First-principles data

InGaPSb (R3m), (11-20) surface, 6.4 Å film
functional: GGA-PBEsol
remark: doubtful: it includes the strain energy of another functional's geometry
γ_surf: 0.47 J m-2